Simulation summary

- ScTaO4 in C2/m: DFT-PBEsol average electron effective mass 0.93 mₑ
- YNi3ZnAl in #10: DFT (r2SCAN) worst-axis ρ0λ 14.2 ×10⁻¹⁶ Ω m²
- TeSeO4 in #9, hole carriers: r²SCAN+SOC Seebeck coefficient at 900 K and a carrier concentration of 1e+18 cm⁻³ 792 μV/K, Seebeck coefficient at 900 K and a carrier concentration of 1e+19 cm⁻³ 594 μV/K, Seebeck coefficient at 900 K and a carrier concentration of 1e+20 cm⁻³ 395 μV/K, Seebeck coefficient at 900 K and a carrier concentration of 1e+21 cm⁻³ 198 μV/K
- Zn2GeO4(21-31) surface in #148: DFT (r2SCAN) surface energy σ 1.01 J/m²
- PrIr4B4 in #86: DFT (r2SCAN) real part of the dielectric function at 633 nm 11, imaginary relative permittivity (2nk) at 633 nm 19
- Zn2SnO4 in #65, hole carriers: r²SCAN+SOC (remark: The undoped crystal's own electrons and holes change the coefficient by 10 μV/K or more up to 10¹⁸ per cm³ at 900 K, and the second set's often at heavier doping and lower temperature too. Those values hang on the gap, and on giving electrons and holes the same relaxation time. r2SCAN usually makes a gap too narrow. HSE06 gives these bands a gap of 2.49 eV) Seebeck coefficient at 600 K and a carrier concentration of 1e+18 cm⁻³ 808 μV/K, Seebeck coefficient at 600 K and a carrier concentration of 1e+19 cm⁻³ 609 μV/K, Seebeck coefficient at 600 K and a carrier concentration of 1e+20 cm⁻³ 411 μV/K, Seebeck coefficient at 600 K and a carrier concentration of 1e+21 cm⁻³ 213 μV/K
- tetragonal In(101)/cubic Pd3Sn(111) interface: r²SCAN+rVV10 work per unit area to separate the interface into two free surfaces 2.09 J/m², minimum interfacial distance 2.77 Å, junction contact potential -0.753 eV
- K4NpO2(SO4)2Cl in P2/c: DFT (r2SCAN) density of states effective mass for electrons 17 mₑ, effective conduction band density of states (300 K) 1.8e+21 per cm³, energy separation to the next conduction band of the same spin 0.00 eV, energy distance to the bottom of the conduction band of opposite spin 0.22 eV, density of states effective mass of holes 16 mₑ, effective density of states at the valence band edge at 300 K 1.7e+21 per cm³